crystal	space group	functional	result
RbNaS	P4/nmm	r2SCAN+rVV10	volume of the conventional unit cell (6 atoms) 163.3 Å³
Hg₂CdSeTe₂	P3m1, trigonal	r²SCAN	volume of the conventional unit cell 200.1 Å³; number of formula units Z 1
MgLa2ZrO6	P21/c	GGA-PBEsol	volume of the unit cell 261.0 Å³; number of formula units Z 2; volume per atom 13.05 Å³
intermetallic RuAl	Amm2, orthorhombic	GGA-PBEsol	unit cell volume (Z = 6) 182.0 Å³; volume per atom 15.17 Å³
alpha-LiAlH₄	-	r²SCAN	cell volume V (Z = 4) 269.5 Å³
MgO	Fm-3m	BLYP	cell volume (8 atoms) 78.08 Å³
AlGaAs₂ (aluminum gallium arsenide)	Cm, monoclinic	MACE-MPA-0 (machine-learned potential)	volume of the conventional unit cell 378.2 Å³; number of formula units Z 4
NiSb3O6	P2/c	r2SCAN+U+rVV10	unit-cell volume (Z = 8) 1162 Å³